{"formula": "TaBO4", "sg": "Pmn21, no. 31", "xc": "DFT-r2SCAN", "magnetic moment per formula unit [μB]": 0.00}